Computed values

1. La2Pd4Ga3Al [P-4m2]: r²SCAN energy above the ground-state hull 11 meV per atom, cohesive energy E_c 4.51 eV per atom, DOS(E_F) 0.68 per eV per atom, bare Sommerfeld coefficient 16.1 mJ/(mol K²), theoretical density 7.95 g cm⁻³
2. Ga2Rh2Zn3 [C2/m, monoclinic]: r²SCAN energy above the ground-state hull 37 meV per atom, cohesive energy E_c 3.43 eV per atom, DOS(E_F) 0.26 per eV per atom, bare Sommerfeld coefficient 4.27 mJ/(mol K²), theoretical density 9.34 g cm⁻³
3. AuGaLaZn2 [Imm2, orthorhombic]: r²SCAN energy above the ground-state hull 38 meV per atom, cohesive energy E_c 3.20 eV per atom, DOS(E_F) 0.55 per eV per atom, bare Sommerfeld coefficient 6.50 mJ/(mol K²), theoretical density 8.86 g cm⁻³, formation energy with SOC -0.584 eV per atom
4. Ca8PZn2 [C2/m, monoclinic]: r²SCAN energy above the ground-state hull 63 meV per atom, cohesive energy E_c 2.43 eV per atom, DOS(E_F) 0.64 per eV per atom, bare Sommerfeld coefficient 16.6 mJ/(mol K²), theoretical density 2.11 g cm⁻³
5. Mn2Na4O5 [Fddd, orthorhombic]: r2SCAN+U phonon contribution to the entropy (T = 50 K) 7 J/(mol K), phonon contribution to the entropy (T = 100 K) 41 J/(mol K), phonon contribution to the entropy (T = 200 K) 134 J/(mol K), phonon contribution to the entropy (T = 298 K) 214 J/(mol K), phonon contribution to the entropy (T = 600 K) 385 J/(mol K), phonon contribution to the entropy (T = 1000 K) 520 J/(mol K)
6. Al3Hf2Mn [P63/mmc, hexagonal]: r²SCAN energy above the ground-state hull 0.0 meV per atom, cohesive energy E_c 4.94 eV per atom, DOS(E_F) 0.46 per eV per atom, bare Sommerfeld coefficient 6.48 mJ/(mol K²), theoretical density 8.05 g cm⁻³, formation energy with SOC -0.491 eV per atom
7. La2MnGe4 [Amm2]: r²SCAN energy above the ground-state hull 48 meV per atom, cohesive energy E_c 4.48 eV per atom, DOS(E_F) 0.37 per eV per atom, bare Sommerfeld coefficient 6.09 mJ/(mol K²), theoretical density 6.45 g cm⁻³
8. Mo3N8W [P-6m2, hexagonal]: r2SCAN, harmonic, at constant volume r2SCAN harmonic phonon heat capacity at 298 K 178 J/(mol K)
9. Ir2Ga [Pm]: r2SCAN, harmonic band-edge frequency ratio f_upper/f_lower of the first phononic bandgap calculated with r2SCAN (1 if no gap exists) 1, zero-point energy (r2SCAN) 27.3 meV per atom, harmonic vibrational entropy at 298 K from r2SCAN 108.3 J/(mol K)
10. Ba3Au2In [P4/mmm]: r²SCAN energy above the ground-state hull 40 meV per atom, cohesive energy E_c 3.24 eV per atom, DOS(E_F) 0.76 per eV per atom, bare Sommerfeld coefficient 10.74 mJ/(mol K²), theoretical density 7.51 g cm⁻³, formation energy with SOC -0.670 eV per atom
11. SSe5Sr6 [C2/m, monoclinic]: r2SCAN+rVV10 phonon contribution to the entropy (T = 50 K) 55 J/(mol K), phonon contribution to the entropy (T = 100 K) 178 J/(mol K), phonon contribution to the entropy (T = 200 K) 355 J/(mol K), phonon contribution to the entropy (T = 298 K) 468 J/(mol K), phonon contribution to the entropy (T = 600 K) 674 J/(mol K), phonon contribution to the entropy (T = 1000 K) 826 J/(mol K)
12. Mg2(PO4)(OH) [Pnma]: r²SCAN phonon contribution to the entropy (T = 50 K) 4.5 J/(mol K), phonon contribution to the entropy (T = 100 K) 23.4 J/(mol K), phonon contribution to the entropy (T = 200 K) 75.6 J/(mol K), phonon contribution to the entropy (T = 298 K) 125.1 J/(mol K), phonon contribution to the entropy (T = 600 K) 241.2 J/(mol K), phonon contribution to the entropy (T = 1000 K) 342.0 J/(mol K)